Simulation summary

the NaTaO3/LaAlxY1−xO3 (x = 0.5) heterojunction, strained to SrTiO3 (001) was studied in a dielectric-dependent hybrid + SOC (remark: this method failed a lab check: barrier for electrons), where its conduction band step from NaTaO3 to LaAl0.5Y0.5O3 equals 2.43 eV.

La2MnIr3Sb4 (P-4m2) was studied in DFT (r2SCAN), where its calculated Eg equals 0.00 eV.

a-Sb23Se51S26 was studied in r2SCAN+rVV10 (remark: a learned potential made the glass), where its density equals 4.29 g/cc.

Within DFT (r2SCAN), IrVO5 (C2/c) is found to have a C11 of 239 GPa, a C12 of 32.1 GPa, a C13 of 111 GPa, a C22 of 35.4 GPa, a C23 of 22.7 GPa and a C33 of 267 GPa.

Within DFT (r2SCAN), Mn2NiCuSb2 (R3m) is found to have a nickel electric field gradient (Vzz) of 0.27 ×10²¹ V/m², an asymmetry parameter η of the Ni EFG tensor of 0.00, an unsigned quadrupole coupling constant (QCC) of Ni of 1.07 MHz, a frequency of the uppermost Ni NQR line of 0.537 MHz, a copper electric field gradient (Vzz) of -0.04 ×10²¹ V/m² and an asymmetry parameter η of the Cu EFG tensor of 0.00.

CaPdBi2 (Cmcm) was studied in r2SCAN+rVV10, where its calcium electric field gradient (Vzz) equals 0.94 ×10²¹ V/m², its asymmetry parameter η of the Ca EFG tensor equals 0.08, its unsigned quadrupole coupling constant (QCC) of Ca equals 0.929 MHz, its frequency of the uppermost Ca NQR line equals 0.199 MHz, its palladium electric field gradient (Vzz) equals -1.08 ×10²¹ V/m² and its asymmetry parameter η of the Pd EFG tensor equals 0.36.

Pm-3n Mo3Ga(100) on C2/c Bi2Se3O10(100) was studied in r2SCAN+rVV10 with HSE06 band edges (remark: this method failed a lab check: a barrier's change between two metals on one substrate), where its p-type barrier height equals 3.10 eV.

CaCO3·H2O (P31) was studied in r2SCAN+rVV10, where its ratio of bulk to shear moduli (K/G) equals 1.76, its longitudinal sound velocity equals 6.37 km s⁻¹, its sound velocity vT (shear mode) equals 3.62 km s⁻¹, its average elastic wave velocity vm equals 4.03 km s⁻¹, its θD equals 561 K and its κ_min equals 1.7 W/m-K.